First-principles data

Compound, Symmetry, System, Theory, Remark, Result
monoclinic Ba2Cu2ThS5, "C2/m, No. 12", electron transport, r2SCAN with spin–orbit coupling, "The undoped crystal's own electrons and holes change the coefficient by 10 μV/K or more up to 10¹⁸ per cm³ at 900 K, and the second set's often at heavier doping and lower temperature too. Those values hang on the gap, and on giving electrons and holes the same relaxation time. r2SCAN usually makes a gap too narrow", Seebeck coefficient at 300 K (doping 1e+18 per cm³) -440 μV/K; Seebeck coefficient at 300 K (doping 1e+19 per cm³) -247 μV/K; Seebeck coefficient at 300 K (doping 1e+20 per cm³) -90 μV/K; Seebeck coefficient at 300 K (doping 1e+21 per cm³) -18 μV/K
monoclinic Sr2InBiP, "P21/m, No. 11", -, r2SCAN+rVV10, -, interband ε2 (0.5 eV) 4.5; interband ε2 (0.75 eV) 3.4; interband ε2 (1 eV) 3.9; interband ε2 (1.25 eV) 6.5; interband ε2 (1.5 eV) 9.4; interband ε2 (2 eV) 9.3
cubic Gd3Bi5O12, "I-43m, No. 217", -, HSE06, -, theoretical band gap 3.86 eV
trigonal CsRbNpCl6, "P-31c, No. 163", -, r2SCAN+U, -, mean Bader charge (Cs) 0.90 e; mean Bader charge (Rb) 0.90 e; mean Bader charge (Np) 2.37 e; mean Bader charge (Cl) -0.69 e
Ru3PtPdNi7, Fmmm, on the lattice of Fe3PtPdNi7, GGA-PBEsol, -, density of states within about 0.4 eV of the Fermi level 1.634 states/eV per atom
Mg3MnSe4, P-43m, -, r2SCAN+rVV10, -, energy above hull 33 meV/atom; cohesive energy 3.77 eV/atom; density 3.57 g/cm³
monoclinic Pd6SnB2, "C2/m, No. 12", -, r²SCAN, -, unscreened plasma energy of free electrons 5.90 eV; least unscreened plasma energy over polarisations 5.13 eV; plasmonic quality −ε1/ε2 at 633 nm 0.22; sunlight absorbed by an opaque piece 38 %; daylight through a 10 nm film 32 %; width of hyperbolic range 0.00 eV
monoclinic Ag3HfF7, "Cm, No. 8", -, r2SCAN+rVV10, -, density 6.87 g/cm³; energy above competing phases 27 meV/atom; cohesive energy 4.55 eV/atom